purple plague (AuAl2) (Fm-3m)
functional: PBE
unit-cell volume: 223.4 Å³
number of formula units Z: 4

half-Heusler TmPtBi
functional: r²SCAN
cell volume V (Z = 4): 292.3 Å³

trigonal La$_{2}$Au$_{6}$Zn (P-3m1)
functional: optB88-vdW
unit cell volume: 194.4 Å³
number of atoms in the cell: 9

tetragonal MnCoNi$_{6}$ (P4/mmm)
functional: MACE-MPA-0 (machine-learned potential)
volume of the conventional unit cell (8 atoms): 89.79 Å³
volume per atom: 11.22 Å³

YScGa6 (P-6m2)
functional: r²SCAN
cell volume V (8 atoms): 145.8 Å³

FeRh2Cd (P4/mmm)
functional: r²SCAN
cell volume (Z = 1): 59.24 Å³
volume per atom: 14.81 Å³

Ni6IrCo (P4/mmm)
functional: PBEsol
volume of the conventional unit cell: 87.60 Å³
number of formula units Z: 1
volume per atom: 10.95 Å³

tetragonal BPS$_{4}$ (I-4)
functional: LDA
unit cell volume (12 atoms): 213.3 Å³

cubic RuAg (Pm-3m)
functional: HSE06
volume of the unit cell (Z = 1): 30.26 Å³
volume per atom: 15.13 Å³

cubic Ca$_{3}$PbF$_{8}$ (Pm-3m)
functional: HSE06
unit-cell volume: 175.4 Å³
number of atoms in the cell: 12

MnPtZn2 (Pmmn)
functional: r²SCAN
unit cell volume: 113.5 Å³
number of atoms in the cell: 8
volume per atom: 14.19 Å³

Sn2Ge3S5 (C2/m)
functional: MACE-MPA-0 (machine-learned potential)
unit cell volume (20 atoms): 445.4 Å³